Calculated properties

Task: estimate the DFT (r2SCAN) result for NbCuNi₆ (Cmmm, #65) (-2% biaxial strain in the (001) plane).
Answer: calculated band gap 0.00 eV

Task: estimate the PET-OMAD-S (machine-learned potential) result for KNaCu₂Te₂ (P-3m1, #164).
Answer: bulk modulus 32 GPa

Q: What does DFT (r2SCAN) give for CsRb₃Hg₂Sn₂ (Pm, #6)?
A: The energy of formation is -0.33 eV per atom.

Q: What does DFT (r2SCAN) give for AgAuNb₂S₄ (P-3m1, #164)?
A: The colour CIELAB (L*) is 67, the colour CIELAB (a*) is 4, the colour CIELAB (b*) is 8 and the colour CIELAB (C*) is 9.

Task: estimate the r2SCAN+rVV10 result for R-3m TlErS2(0001) on Fd-3m Si(110).
Answer: work of separation 0.757 J/m², shortest distance across 2.73 Å and interface dipole -0.933 eV

Task: estimate the DFT (r2SCAN) result for MoO₃ (Pc, #7).
Answer: elastic constant (C11) 58.5 GPa, elastic constant (C12) -6.3 GPa, elastic constant (C13) 16.9 GPa, elastic constant (C22) 113 GPa, elastic constant (C23) 38.4 GPa and elastic constant (C33) 51.8 GPa

Task: estimate the HISS result for the Ba₄SrAu(110) surface (P2₁/m, #11) (10.6 Å film) (remark: doubtful: it includes the strain energy of another functional's geometry).
Answer: surface energy 0.27 J/m²

Task: estimate the hybrid DFT (HSE06) result for As_S in Ba₃ThSe₅S₂ (Imm2, #44).
Answer: transition level above valence band (+1/0) 1.05 eV, transition level below conduction band (+1/0) 1.43 eV, transition level above valence band (0/-1) 1.22 eV and transition level below conduction band (0/-1) 1.26 eV